Compound  Symmetry  Functional  Result
strontium aluminum oxide SrAl4O7  C2/c, monoclinic  r2SCAN  lattice thermal conductivity in its best direction at 300 K by the Boltzmann equation in r2SCAN 10.95 W/(m K)
lanthanum iridium palladium carbide La2IrPdC  P4/mmm, tetragonal  r2SCAN  interband ε2 (3 eV) 8.8; interband ε2 (5 eV) 8.9
intermetallic Hf3Zr3PtLi  R3, rhombohedral  PET-OMat-S (machine-learned potential)  lowest optical phonon at the zone centre (negative if imaginary) 48.01 cm⁻¹
Be15AlSb5O28  R3m  r2SCAN  net moment 0.00 μB/atom